1. OsLi5O6 (No. 12): r2SCAN meta-GGA incompressibility 94 GPa
2. C22H24CoN4O8 (No. 2): r²SCAN+rVV10 incompressibility 21 GPa
3. Mo2ZnMgN4 (No. 164), C_N (next to 3 Mg and 3 Mo), 1/16 substitution: HSE06 hybrid DFT calculated largest gap near EF 0.688 eV, calculated occupied-unoccupied gap 0.000 eV
4. BaSrCaMg (Pmm2), 3 + 3 superlattice: DFT (PBEsol) mean separation ⟨d⟩ between strontium and its 13 closest neighbors 4.029 angstrom
5. ReLa2O5 (No. 87): r2SCAN meta-GGA volume per atom 15.1 Å³/atom
6. CaS(100) [Fm-3m]/BaTiO3(100) [P4mm] interface, lattice match 2: r²SCAN+rVV10 work of separation W_sep 0.717 J m-2, minimum atom–atom distance between film and substrate 2.40 angstrom, interfacial dipole -0.360 eV
7. Ru2Zr13 (No. 2): r2SCAN meta-GGA unscreened plasma frequency 1.83 eV, root mean square (RMS) electron velocity on the Fermi surface 1.69 ×10⁵ m/s, interconnect figure of merit ρλ 26.8 ×10⁻¹⁶ Ω m², lowest Drude plasma frequency 1.66 eV, ωp,max 2.05 eV, resistivity–mean free path product along the best axis 22.2 ×10⁻¹⁶ Ω m²
8. InBiS3 (No. 62), Sn_In: r²SCAN+rVV10 with HSE06 band edges unpaired-spin count for q = +1 0.00, unpaired-spin count for q = 0 1, unpaired-spin count for q = -1 0.00
9. AlGa2Mg (No. 62): r2SCAN meta-GGA volume per atom 18.0 Å³/atom
10. Rb2(H3PO4)(SeO4) (Pc): r2SCAN meta-GGA pressure coefficient of the band gap dE_g/dP 90.8 meV/GPa, calculated volume deformation potential of the band gap aV -2.06 eV, calculated logarithmic volume derivative of the minimum direct bandgap -2.23 eV, incompressibility K 22.7 GPa
11. Rb2TcI4Cl2 (C2/m): r²SCAN+rVV10 formation enthalpy -1.19 eV/atom
12. Be2Nd2SiO7 (No. 113): r2SCAN meta-GGA maximum Pockels coefficient r_max 0.45 pm/V, (n³r)_max 2.92 pm/V, maximum n³r/ε with ε along the applied field 0.28 pm/V